First-principles data

Ba2Zn2SiSn [#187] by PBEsol+D3 => electronic density of states near the Fermi level (within about 0.2 eV) 0.337 states/eV per atom